Computed values

We ran r2SCAN meta-GGA on AuZn2 (I4/mmm) and found that its mean Bader effective charge QB of Au is -0.81 e and its mean Bader effective charge QB of Zn is 0.40 e.
When Ag₂CoSc₆ (Amm2) is calculated with r2SCAN meta-GGA, the mean Bader effective charge QB of Sc is 1.22 e, the mean Bader effective charge QB of Co is -2.95 e and the mean Bader effective charge QB of Ag is -2.17 e.
When Cu₅RhSc₆ (Cmmm) is calculated with r2SCAN meta-GGA, the mean Bader effective charge QB of Sc is 1.51 e, the mean Bader effective charge QB of Rh is -2.02 e and the mean Bader effective charge QB of Cu is -1.41 e.
We ran r2SCAN meta-GGA on AsMnZr (P6̄2m) and found that its mean Bader effective charge QB of Zr is 1.37 e, its mean Bader effective charge QB of Mn is 0.25 e and its mean Bader effective charge QB of As is -1.62 e.
We ran r2SCAN+U on RbVF₄·2H₂O (C2/c) and found that its mean Bader effective charge QB of Rb is 0.92 e, its mean Bader effective charge QB of V is 2.10 e, its mean Bader effective charge QB of O is -1.29 e, its mean Bader effective charge QB of H is 0.66 e and its mean Bader effective charge QB of F is -0.77 e.
We ran r2SCAN meta-GGA on CoCr₂SSe₃ (Cm) and found that its mean Bader effective charge QB of Co is 0.87 e, its mean Bader effective charge QB of Cr is 1.28 e, its mean Bader effective charge QB of Se is -0.82 e and its mean Bader effective charge QB of S is -0.95 e.
When Au4In2Bi (C2/c) is calculated with r2SCAN meta-GGA, the mean Bader effective charge QB of Au is -0.53 e, the mean Bader effective charge QB of In is 0.77 e and the mean Bader effective charge QB of Bi is 0.57 e.
When Ga₆Mg₁₂Sn (R3̄) is calculated with r2SCAN meta-GGA, the mean Bader effective charge QB of Mg is 1.34 e, the mean Bader effective charge QB of Ga is -2.12 e and the mean Bader effective charge QB of Sn is -3.31 e.